Compound; Space group; Case; Theory; Remark; Result
β-Si3N4; -; V_{N}–P_{Si} center; r2SCAN meta-GGA; P_Si–v_N can rearrange into a lower defect; "E_bind (P_{Si}[1+] + V_{N}[1+] → (P_{Si}-V_{N})[2+], positive if bound) -0.05 eV; E_bind (P_{Si}[1+] + V_{N}[1−] → (P_{Si}-V_{N})[0], positive if bound) 2.37 eV; E_bind (P_{Si}[1−] + V_{N}[2−] → (P_{Si}-V_{N})[3−], positive if bound) 2.93 eV"
baddeleyite (ZrO2); -; La_{Zr}–Ca_{Zr} center; HSE06 hybrid DFT; "the host may rearrange around Ca_Zr–La_Zr(0); the host may rearrange around Ca_Zr(0)"; E_bind (Ca_{Zr}[0] + La_{Zr}[0] → (Ca_{Zr}-La_{Zr})[0], positive if bound) 0.75 eV
α-quartz SiO2; P3221; As on Si's site next to a vacancy of Si; HSE06 hybrid DFT; "As_Si–v_Si(-5) can rearrange into a lower defect; the host may rearrange around As_Si–v_Si(-5); As_Si–v_Si(-5) may not be converged; v_Si(-4) may not be converged"; E_bind (EF at the CBM, positive if bound) -0.90 eV
diamond cubic Si; -; Li_{i}–Ga_{Si} center; r2SCAN meta-GGA; -; E_bind (Ga_{Si}[1−] + Li_{i}[1+] → (Ga_{Si}-Li_{i})[0], positive if bound) 0.57 eV
theta-Al2O3; C2/m, no. 12; V_{O}–Mg_{Al} center; HSE06 hybrid DFT; -; "E_bind (EF at the VBM, positive if bound) 0.56 eV; E_bind (EF at midgap, positive if bound) 1.30 eV; E_bind (EF at the CBM, positive if bound) 0.33 eV; E_bind (neutral defects, positive if bound) 3.35 eV"
InGaZnO4; P2/m, no. 10; V_{Ga}–W_{In} center, modeled as an ordered alloy; PBE0; "W_In–v_Ga can rearrange into a lower defect; W_In(+3) may not be converged; v_Ga(-2) can rearrange into a lower defect; v_Ga can rearrange into a lower defect"; E_bind (W_{In}[3+] + V_{Ga}[2−] → (W_{In}-V_{Ga})[1+], positive if bound) 2.42 eV
4H-SiC; P6_3mc, no. 186; O_{C}–Mg_{Si} center; HSE06 hybrid DFT; -; "E_bind (Mg_{Si}[1−] + O_{C}[2+] → (Mg_{Si}-O_{C})[1+], positive if bound) 2.72 eV; E_bind (Mg_{Si}[2−] + O_{C}[2+] → (Mg_{Si}-O_{C})[0], positive if bound) 3.56 eV; E_bind (Mg_{Si}[2−] + O_{C}[1+] → (Mg_{Si}-O_{C})[1−], positive if bound) 2.64 eV"
HfZrO4; Pc; La on Zr's site next to a vacancy of O, an ordered alloy; PBE0; -; "E_bind (La_{Zr}[0] + V_{O}[2+] → (La_{Zr}-V_{O})[2+], positive if bound) 0.90 eV; E_bind (La_{Zr}[1−] + V_{O}[2+] → (La_{Zr}-V_{O})[1+], positive if bound) 1.20 eV; E_bind (La_{Zr}[1−] + V_{O}[1+] → (La_{Zr}-V_{O})[0], positive if bound) 1.01 eV; E_bind (La_{Zr}[1−] + V_{O}[0] → (La_{Zr}-V_{O})[1−], positive if bound) 0.31 eV; E_bind (La_{Zr}[1−] + V_{O}[2−] → (La_{Zr}-V_{O})[3−], positive if bound) 0.27 eV"
wurtzite BeO; P63mc; F on O's site next to a vacancy of O; HSE06 hybrid DFT; "F_O–v_O(-2) has rearranged away from the named sites; some electrons of F_O(-3) may be the host's own; some electrons of v_O(-4) may be the host's own; v_O(-4) has rearranged away from the named sites; v_O(-4) may not be converged; the host may rearrange around v_O(-4)"; E_bind (EF at the CBM, positive if bound) -2.69 eV
ZB GaAs; -; N_{As}–Ga_{As} center; HSE06 hybrid DFT; -; "E_bind (Ga_{As}[1+] + N_{As}[0] → (Ga_{As}-N_{As})[1+], positive if bound) 0.27 eV; E_bind (Ga_{As}[0] + N_{As}[0] → (Ga_{As}-N_{As})[0], positive if bound) 0.31 eV; E_bind (Ga_{As}[1−] + N_{As}[0] → (Ga_{As}-N_{As})[1−], positive if bound) 0.24 eV; E_bind (Ga_{As}[2−] + N_{As}[0] → (Ga_{As}-N_{As})[2−], positive if bound) 0.15 eV"
monoclinic HfO2; -; Li_{i}–S_{O} center; PBE0; "some electrons of S_O–Li_i(-1) may be the host's own; some electrons of Li_i(-1) may be the host's own; a level of S_O–Li_i may be missing"; E_bind (S_{O}[0] + Li_{i}[1−] → (S_{O}-Li_{i})[1−], positive if bound) 0.43 eV
hafnon (HfSiO4); -; Ti_{Hf}–Si_{Hf} center; HSE06 hybrid DFT; -; "E_bind (EF at midgap, positive if bound) 0.29 eV; E_bind (neutral defects, positive if bound) 0.29 eV"